Computed values

We ran r²SCAN+rVV10 on BaCuSb in P63/mmc and found that its phonon band centre is 105 1/cm, its Debye temperature θD from the average phonon frequency is 202 K, its width of the largest phonon bandgap is 0 1/cm, its zero-point energy is 19.6 meV per atom and its cV(298 K) is 0.226 J/g·K.